TiO2(B) (C2/m); MACE-MPA-0 (machine-learned potential); cell volume V (24 atoms) 295.3 Å³
NbAu (P4/nmm); rev-vdW-DF2; cell volume V (4 atoms) 70.76 Å³; volume per atom 17.69 Å³